First-principles data

[HSE] K2BiIO6 [Fm-3m, cubic]: calculated band gap = 2.17 eV
[r²SCAN] Y3RhPt2AlSn2 [Amm2, orthorhombic]: wavelength (dip in reflectance) = 740 nm, reflectance (dip in reflectance) = 45 %
[r2SCAN+SOC] RbNaS [P4/nmm, tetragonal], holes in the valence band: highest power factor over relaxation time (300 K) = 9.1 ×10¹⁰ W/(m K² s), highest power factor over relaxation time (600 K) = 24 ×10¹⁰ W/(m K² s), highest power factor over relaxation time (900 K) = 33 ×10¹⁰ W/(m K² s)
[r2SCAN+SOC] Mo3Se4S2 [P3m1, trigonal] (remark: The undoped crystal's own electrons and holes change the coefficient by 10 μV/K or more up to 10¹⁸ per cm³ at 600 K and up to 10¹⁹ at 900 K, and the second set's often at heavier doping and lower temperature too. Those values, of which some even have their sign reversed, hang on the gap, and on giving electrons and holes the same relaxation time. r2SCAN usually makes a gap too narrow. HSE06 gives these bands a gap of 0.83 eV): undoped Seebeck coefficient (a, 300 K) = -420 μV/K, undoped Seebeck coefficient (a, 600 K) = -194 μV/K, undoped Seebeck coefficient (a, 900 K) = -114 μV/K, undoped Seebeck coefficient (c, 300 K) = 1012 μV/K, undoped Seebeck coefficient (c, 600 K) = 608 μV/K, undoped Seebeck coefficient (c, 900 K) = 513 μV/K
[r²SCAN] NaCrP2S7 [C2, monoclinic]: formation energy = -0.65 eV per atom
[r2SCAN+rVV10] amorphous Ge24Te44Se32 (remark: a learned potential made the glass): mean Born charge (Ge) = 2.38 e, mean Born charge (Se) = -1.58 e, mean Born charge (Te) = -0.14 e
[r2SCAN+rVV10] rhombohedral CsGeBr3 [R3m]: mean phonon frequency (Cs) = 39 cm-1, mean phonon frequency (Ge) = 134 cm-1, mean phonon frequency (Br) = 80 cm-1
[r2SCAN+rVV10] Rb2MnSnS4 [I-4, tetragonal]: mean Bader charge (Rb) = 0.82 e, mean Bader charge (Mn) = 1.21 e, mean Bader charge (Sn) = 1.56 e, mean Bader charge (S) = -1.11 e
[r²SCAN] C14 WFe2(10-11), half a layer of Fe termination above 2 Fe: work function = 4.33 eV
[r2SCAN+rVV10] MoSe2(0001) (P63/mmc) grown on BeSe(110) (F-43m): work of separation = 0.23 J/m², shortest distance across = 3.47 Å, interface dipole = 0.07 eV
[r2SCAN+D3(BJ)] ZnBiI [Cmcm, orthorhombic], uniaxially strained by +0.8% along [001]: lowest optical phonon at the zone centre (negative if imaginary) = 13.18 cm⁻¹
[HSE] amorphous HfO2, S on Hf's site (remark: this method failed its lab check; a learned potential made the glass): standard deviation over sites of the transition level above valence band (+2/+1) = 0.21 eV, standard deviation over sites of the transition level above valence band (+1/0) = 0.34 eV, standard deviation over sites of the transition level above valence band (0/-1) = 0.36 eV, standard deviation over sites of the transition level above valence band (+2/0) = 0.11 eV